Simulation summary

Crystal & Symmetry & Theory & Result \\
\hline
Ca6SeS4 & C2/m & DFT (PBEsol) & cell volume (22 atoms) 544.0 Å³ \\
In2GaP3 & P3m1 & PBEsol+D3(BJ) & volume of the conventional unit cell 138.4 Å³; number of formula units Z 1 \\
Ti5Re4Al & P4/mmm & DFT (r2SCAN) & volume of the conventional unit cell 152.2 Å³; number of atoms in the cell 10 \\
Hf3S & I-4 & r²SCAN+rVV10 & cell volume V 593.0 Å³; number of atoms in the cell 32 \\